| formula | space group | system | theory | result |
|---|---|---|---|---|
| Ir2FeGa | P4/mmm | - | r2SCAN | mean imaginary part of the interband dielectric function from 800 to 2500 nm 18 |
| Ba2Ru7O18 | P-1 | (010) surface, ending in O over RuO and O, from the bulk band edges | r2SCAN | E_vac − E_CBM 5.2 eV |